Calculated properties

crystal, system, method, remark, result
a-Al0.2857Mg0.1429O0.5714, Na in an interstitial position (Na(i)), HSE06 hybrid DFT, this method failed its lab check; a learned potential made the glass; the carrier often lies away from the defect, standard deviation of the (+1/0) trap level above EV among sites 0.25 eV
amorphous Sc2O3, interstitial O, HSE06 hybrid DFT, this method failed its lab check; a learned potential made the glass, standard deviation of the (+1/0) trap level above EV among sites 0.22 eV; standard deviation of the (0/-1) trap level above EV among sites 0.25 eV; standard deviation of the (-1/-2) trap level above EV among sites 0.23 eV; standard deviation of the (0/-2) trap level above EV among sites 0.23 eV
a-La0.1818Si0.1818O0.6364, Fe incorporated on the Si site (Fe(Si)), HSE06 hybrid DFT, this method failed its lab check; a learned potential made the glass, standard deviation of the (0/-1) trap level above EV among sites 0.42 eV; standard deviation of the (-1/-2) trap level above EV among sites 0.23 eV; standard deviation of the (-2/-3) trap level above EV among sites 0.47 eV